Compound  Space group  Theory  Volume [Å³/atom]
KInBr3  P-3  r2SCAN+rVV10  33.3